Q: What does DFT-HSE06 give for trigonal Au2InPdSb (P3m1, No. 156)?
A: The unit cell volume is 108.7 Å³ and the number of atoms in the cell is 5.

Task: estimate the PET-MAD-S 1.6 (machine-learned potential) result for orthorhombic AsF5Mg (Immm, No. 71).
Answer: unit cell volume 189.6 Å³ and number of formula units Z 2

Task: estimate the r2SCAN+rVV10 result for HfSe3 (P21/m).
Answer: unit cell volume 188.8 Å³ and number of formula units Z 2

Q: What does DFT-r2SCAN give for monoclinic Na2S3Sn (Cc, No. 9)?
A: The unit-cell volume is 603.4 Å³, the number of formula units Z is 4 and the volume per atom is 25.14 Å³.

Q: What does rev-vdW-DF2 give for trigonal Pt3S4Se6Sn2 (P3m1, No. 156)?
A: The unit-cell volume is 325.4 Å³ and the number of atoms in the cell is 15.

Task: estimate the PET-OMat-S (machine-learned potential) result for trigonal C4Nb5Ti3 (P3m1, No. 156).
Answer: conventional cell volume 164.1 Å³ and number of formula units Z 1

Q: What does DFT-PBEsol give for tetragonal GaNi2Ti3 (P4/mmm, No. 123)?
A: The cell volume V is 82.89 Å³ and the number of atoms in the cell is 6.

Task: estimate the PET-MAD-S 1.6 (machine-learned potential) result for orthorhombic Ag2PdPt5 (Immm, No. 71).
Answer: conventional cell volume 250.6 Å³ and number of atoms in the cell 16

Task: estimate the PET-OMat-S (machine-learned potential) result for trigonal AlAsB2Sb2 (P3m1, No. 156).
Answer: volume of the conventional unit cell 121.2 Å³ and number of atoms in the cell 6

Q: What does PET-MAD-S 1.6 (machine-learned potential) give for tetragonal Ni2Si2Y (I4/mmm, No. 139)?
A: The cell volume V (Z = 2) is 147.8 Å³.

Q: What does r2SCAN-L give for A15 AlMo3 (Pm-3n, No. 223)?
A: The unit cell volume is 121.8 Å³ and the number of formula units Z is 2.

Q: What does r2SCAN+rVV10 give for tetragonal AgAlBeMgTe4 (I-4, No. 82)?
A: The conventional cell volume is 460.8 Å³ and the number of formula units Z is 2.

Task: estimate the r2SCAN+rVV10 result for hexagonal NbSe2Tl (P-6m2, No. 187).
Answer: unit cell volume (4 atoms) 98.48 Å³

Q: What does DFT (LDA) give for trigonal C3Ge3Hf4Sn2 (P3m1, No. 156)?
A: The unit-cell volume (Z = 1) is 230.7 Å³.

Q: What does DFT-r2SCAN give for cubic CrSn (P213, No. 198) (remark: not the ground state; doubtful)?
A: The unit-cell volume (8 atoms) is 156.9 Å³ and the volume per atom is 19.61 Å³.

Q: What does DFT-HSE06 give for Re3Ir (Pm-3m)?
A: The cell volume is 56.98 Å³, the number of atoms in the cell is 4 and the volume per atom is 14.25 Å³.

Q: What does HSE12s give for tetragonal InLi3Mn4Sn4 (I4mm, No. 107)?
A: The unit cell volume is 547.3 Å³ and the number of atoms in the cell is 24.

Task: estimate the MACE-MPA-0 (machine-learned potential) result for Ni9In3C (P4/mmm).
Answer: unit-cell volume (13 atoms) 163.1 Å³ and volume per atom 12.54 Å³

Task: estimate the r2SCAN+rVV10 result for La3Mg7In4 (Immm).
Answer: unit cell volume (28 atoms) 735.0 Å³ and volume per atom 26.25 Å³

Q: What does DFT-r2SCAN give for RbH2SeI (Pmma)?
A: The unit-cell volume (10 atoms) is 337.9 Å³.

Task: estimate the DFT-r2SCAN result for hexagonal Co4H (P63/mmc, No. 194).
Answer: volume of the conventional unit cell (10 atoms) 88.80 Å³ and volume per atom 8.880 Å³

Task: estimate the rev-vdW-DF2 result for orthorhombic I2Sn (Pmmn, No. 59).
Answer: volume of the conventional unit cell 248.8 Å³ and number of formula units Z 2

Task: estimate the DFT-PBE result for hexagonal B2Nb2Sn (P-6m2, No. 187).
Answer: cell volume 68.55 Å³, number of atoms in the cell 5 and volume per atom 13.71 Å³

Q: What does DFT-r2SCAN give for GaGe2NaO6 pyroxene?
A: The conventional cell volume (Z = 4) is 456.0 Å³ and the volume per atom is 11.40 Å³.

Task: estimate the DFT-PBEsol result for hexagonal Cl6LaY (P-6, No. 174).
Answer: unit cell volume (Z = 1) 194.8 Å³

Q: What does SevenNet-0 (machine-learned potential) give for cubic F6InNa3 (Fm-3m, No. 225)?
A: The unit-cell volume (Z = 4) is 629.2 Å³.

Task: estimate the DFT-r2SCAN result for cubic BaCaO6SnTi (F-43m, No. 216).
Answer: volume of the conventional unit cell 513.0 Å³ and number of atoms in the cell 40

Q: What does DFT-r2SCAN give for Co4GaGe3 (R3)?
A: The unit-cell volume (hexagonal axes) is 294.0 Å³ and the number of atoms in the cell is 24.

Task: estimate the DFT-r2SCAN result for ScCoAl (Pnma).
Answer: cell volume (12 atoms) 187.3 Å³

Q: What does DFT-r2SCAN give for Co2Mn3O8 (Pmn21)?
A: The unit cell volume is 257.9 Å³, the number of formula units Z is 2 and the volume per atom is 9.920 Å³.

Task: estimate the BEEF-vdW result for tetragonal InRuScTa (P4mm, No. 99).
Answer: cell volume V (Z = 1) 76.22 Å³

Task: estimate the PET-OMat-S (machine-learned potential) result for hexagonal AgY2 (P-62m, No. 189).
Answer: volume of the unit cell 248.7 Å³ and number of formula units Z 3